{"compound": "post-aragonite SrCO3", "space_group": "Pmmn, No. 59", "method": "r2SCAN + spin-orbit coupling", "valence spin splitting [meV]": 0.00, "valence spin splitting coefficient α [eV Å]": 0.00, "conduction spin splitting [meV]": 0.00, "conduction spin splitting coefficient α [eV Å]": 0.00}
{"compound": "Cs2K3CuSb2", "space_group": "R-3m, No. 166", "method": "r2SCAN + spin-orbit coupling", "valence spin splitting [meV]": 0.00, "valence spin splitting coefficient α [eV Å]": 0.00, "conduction spin splitting [meV]": 0.00, "conduction spin splitting coefficient α [eV Å]": 0.00}
{"compound": "C15H14O3", "space_group": "Pc, No. 7", "method": "r2SCAN + spin-orbit coupling", "valence spin splitting [meV]": 0.00, "conduction spin splitting [meV]": 0.00}
{"compound": "KBaAs", "space_group": "P63/mmc", "method": "r2SCAN + spin-orbit coupling", "valence spin splitting [meV]": 0.00, "valence spin splitting coefficient α [eV Å]": 0.00, "conduction spin splitting [meV]": 0.00, "conduction spin splitting coefficient α [eV Å]": 0.00}
{"compound": "Cs2ZnGe2O6", "space_group": "C2221, No. 20", "method": "r2SCAN + spin-orbit coupling", "valence spin splitting [meV]": 0.00, "conduction spin splitting [meV]": 0.00}
{"compound": "Rb2SrCl6", "space_group": "C2/m, No. 12", "method": "r2SCAN + spin-orbit coupling", "valence spin splitting [meV]": 0.00, "valence spin splitting coefficient α [eV Å]": 0.00, "conduction spin splitting [meV]": 0.00, "conduction spin splitting coefficient α [eV Å]": 0.00}
{"compound": "HfSnO4", "space_group": "I41md, No. 109", "method": "r2SCAN + spin-orbit coupling", "valence spin splitting [meV]": 0.00, "conduction spin splitting [meV]": 0.00}
{"compound": "Ag2MgGaF7", "space_group": "Imma", "method": "r2SCAN + spin-orbit coupling", "valence spin splitting [meV]": 0.00, "valence spin splitting coefficient α [eV Å]": 0.00, "conduction spin splitting [meV]": 0.00, "conduction spin splitting coefficient α [eV Å]": 0.00}
{"compound": "C15H16N2O4S", "space_group": "P-1, No. 2", "method": "r2SCAN + spin-orbit coupling", "valence spin splitting [meV]": 0.00, "valence spin splitting coefficient α [eV Å]": 0.00, "conduction spin splitting [meV]": 0.00, "conduction spin splitting coefficient α [eV Å]": 0.00}
{"compound": "CdRhIO6", "space_group": "P-31c, No. 163", "method": "r2SCAN + spin-orbit coupling", "valence spin splitting [meV]": 0.00, "valence spin splitting coefficient α [eV Å]": 0.00, "conduction spin splitting [meV]": 0.00, "conduction spin splitting coefficient α [eV Å]": 0.00}